{"formula": "magnesium scandium sulfide thiospinel", "xc": "the RPA on two polymorphs", "correction by the RPA to the energy above the start [meV per atom]": 0.0, "energy above the start by the RPA [meV per atom]": 0.0}